DFT results

HSEsol run on BaSrO₂ [P6₃/mmc] finished: volume of the unit cell = 144.9 Å³, number of formula units Z = 2
DFT (PBEsol) run on Al₂AgCu [P6̄m2] finished: volume of the unit cell (4 atoms) = 59.41 Å³